Formula, Symmetry, Functional, Result
MgCd3Ti4Bi4, Amm2, r2SCAN-L, unit-cell volume 552.7 Å³; number of formula units Z 2
SrGdO4, Cm, hybrid DFT (HSE06), conventional cell volume 188.3 Å³; number of atoms in the cell 12
V2RuGe, F-43m, DFT (r2SCAN), unit-cell volume (16 atoms) 217.3 Å³; volume per atom 13.58 Å³
MgZnSi2N4, Pc, PET-OMat-S (machine-learned potential), cell volume 171.3 Å³; number of formula units Z 2
Sr3Sc4O9, R-3, r2SCAN+rVV10, unit-cell volume (hexagonal axes) 651.5 Å³; number of atoms in the cell 48; volume per atom 13.57 Å³
ScNbIn, I4mm, r2SCAN+SOC, volume of the conventional unit cell (6 atoms) 124.9 Å³; volume per atom 20.82 Å³
Li7TaO6, R3, DFT-PBE, cell volume (hexagonal axes) 395.7 Å³; number of formula units Z 3
LuNi4In, F-43m, DFT (LDA), volume of the conventional unit cell (Z = 4) 315.3 Å³
Y2Mg2Os, I4/mmm, r2SCAN+rVV10, unit cell volume 236.9 Å³; number of formula units Z 2; volume per atom 23.69 Å³
Al4P3Sb, Cm, PET-OMat-S (machine-learned potential), unit cell volume 366.5 Å³; number of formula units Z 2
K2TaNbO6, Fm-3m, r2SCAN+rVV10, cell volume V 506.0 Å³; number of formula units Z 4
Ag2HgSnSTe3, Cm, hybrid DFT (HSE06), volume of the unit cell (16 atoms) 503.6 Å³; volume per atom 31.47 Å³